## In4Sb2Se9 (Cm, monoclinic)
LDA results
cell volume V (30 atoms): 755.0 Å³
volume per atom: 25.17 Å³

## TaPt (P4/mmm)
HSE06 results
unit cell volume (Z = 1): 32.04 Å³
volume per atom: 16.02 Å³